Computed values

1. trigonal GeSi2 (space group #164), biaxially strained by +1.5% in the (0001) plane: Tersoff (force field) strain energy 5.866 meV/atom, avg. in-plane stress (+ = tension) 2.945 GPa
2. TiMo7 (space group P4/mmm), -3% biaxial strain in the (001) plane, other dimensions held: EAM (force field) strain energy 53.28 meV/atom, avg. in-plane stress (+ = tension) -19.13 GPa
3. ilmenite-type ZnTiO3 (space group #148), under uniaxial strain of +2.25% in the [0001] direction, other dimensions fixed: MS-B86bl strain energy 4.527 meV/atom, σ (uniaxial, tension positive) 5.662 GPa
4. tetragonal CsAcF4 (space group #123), under uniaxial strain of +3% in the [001] direction: GGA-PBEsol strain energy 3.213 meV/atom, σ (uniaxial, tension positive) 1.941 GPa
5. monoclinic LaY5As6 (space group #12), biaxially strained by -1% in the (010) plane: PET-MAD-S 1.6 (machine-learned potential) strain energy 2.425 meV/atom, avg. in-plane stress (+ = tension) -1.576 GPa
6. orthorhombic BaTi2O5 (space group #62), biaxially strained by -0.75% in the (100) plane: GGA-PBEsol strain energy 1.068 meV/atom, avg. in-plane stress (+ = tension) -1.534 GPa
7. orthorhombic BiSbO2Se (space group #65), biaxially strained by -2.25% in the (001) plane: MACE-MPA-0 (machine-learned potential) strain energy 9.524 meV/atom, avg. in-plane stress (+ = tension) -3.855 GPa
8. Zr6CuSn (space group Pm-3), +2% uniaxial strain along [111]: SevenNet-l3i5 (machine-learned potential) strain energy 1.168 meV/atom, σ (uniaxial, tension positive) 0.897 GPa
9. tetragonal Ru2Al3 (space group #139), under uniaxial strain of +2% in the [100] direction, other dimensions fixed: PET-OMat-S (machine-learned potential) strain energy 4.713 meV/atom, σ (uniaxial, tension positive) 5.388 GPa
10. cubic La3Cu3Sb4 (space group #220), biaxially strained by -1.5% in the (110) plane: PET-OMat-S (machine-learned potential) strain energy 5.043 meV/atom, avg. in-plane stress (+ = tension) -2.307 GPa
11. monoclinic RbK2TlBr4 (space group #10), biaxially strained by +3.6% in the (001) plane: MACE-MPA-0 (machine-learned potential) strain energy 4.213 meV/atom, avg. in-plane stress (+ = tension) 0.510 GPa
12. tetragonal GeSi3C4 (space group #115), under uniaxial strain of +3% in the [001] direction, other dimensions fixed: GGA-PBEsol strain energy 10.94 meV/atom, σ (uniaxial, tension positive) 10.84 GPa
13. orthorhombic TaW5Mo (space group #42), biaxially strained by -4.5% in the (001) plane: MACE-MPA-0 (machine-learned potential) strain energy 127.7 meV/atom, avg. in-plane stress (+ = tension) -30.35 GPa
14. Pb3SnS4 (space group C2/m), +0.75% biaxial strain in the (001) plane: r2SCAN+SOC strain energy 0.755 meV/atom, avg. in-plane stress (+ = tension) 0.650 GPa
15. trigonal GaAl2P2As (space group #156), biaxially strained by +2.25% in the (0001) plane: CHGNet 0.3.0 (machine-learned potential) strain energy 5.004 meV/atom, avg. in-plane stress (+ = tension) 1.663 GPa
16. HfAuZn4 (space group P6/mmm), -2.4% uniaxial strain along [0001], other dimensions held: r²SCAN (remark: doubtful) strain energy 6.898 meV/atom